Simulation summary

Q: What does RPBE give for the (210) surface of MoFeP (Pnma)?
A: The DFT-RPBE adsorption energy E$_{ad}$ of molecularly adsorbed N$_2$ is -0.35 eV.

Task: estimate the RPBE result for a (0001)-oriented surface of IrSr$_2$Si (R3m).
Answer: DFT-RPBE adsorption energy E$_{ad}$ of molecularly adsorbed N$_2$ -0.12 eV